Calculated properties

Ba<sub>2</sub>NdMoO<sub>6</sub> (barium neodymium molybdenum oxide) (P-1) by r²SCAN+U → largest sphere-integrated spin magnetic moment (4f moments omitted) 0.52 Bohr magnetons
Ba2SmMoO6 (P-1) by r²SCAN+U → largest sphere-integrated spin magnetic moment (4f moments omitted) 0.52 Bohr magnetons